Simulation summary

Formula; Symmetry; Functional; Result
211 MAX phase V2AlC; -; BLYP; "cell volume V 99.36 Å³; number of atoms in the cell 8"
tetragonal BeSnSb2; I-42d; r²SCAN+rVV10; cell volume V (16 atoms) 445.0 Å³
tetragonal Y2OsAgC; P4/mmm; HSE06; cell volume V (5 atoms) 96.20 Å³
monoclinic BaNbSbO6; Cm; PBEsol; cell volume V (Z = 2) 284.0 Å³
Ti4TaN4; I4/m; r2SCAN; "cell volume V 191.2 Å³; number of atoms in the cell 18"
cubic ScPtAgZn; F-43m; r²SCAN+rVV10+SOC; "cell volume V 260.5 Å³; number of atoms in the cell 16"
B2 LuZn; Pm-3m; MS0; "cell volume V (Z = 1) 41.04 Å³; volume per atom 20.52 Å³"
ZnGeN2; R-3m; LDA; "cell volume V (hexagonal axes) 111.3 Å³; number of atoms in the cell 12"
Ba2SeTe; R-3m; SevenNet-l3i5 (machine-learned potential); "cell volume V (hexagonal axes) 484.8 Å³; number of formula units Z 3"
orthorhombic LiAg; Pnma; r2SCAN; "cell volume V (Z = 4) 129.2 Å³; volume per atom 16.15 Å³"
triclinic LiHgSi3B3O12; P-1; r2SCAN; "cell volume V 430.0 Å³; number of atoms in the cell 40"
orthorhombic PtNiSi2; Pmc21; SevenNet-0 (machine-learned potential); "cell volume V 109.8 Å³; number of atoms in the cell 8"
half-Heusler HfIrSb; -; optPBE-vdW; cell volume V (12 atoms) 256.6 Å³
Ag2Cu5Al; I4/mmm; r²SCAN+SOC; "cell volume V 212.9 Å³; number of atoms in the cell 16"
monoclinic RbMn2CrO6; C2/m; r2SCAN; "cell volume V 478.8 Å³; number of formula units Z 4"
tetragonal Ti3Ta2Rh4Cu; P4mm; MACE-MPA-0 (machine-learned potential); "cell volume V 151.7 Å³; number of formula units Z 1"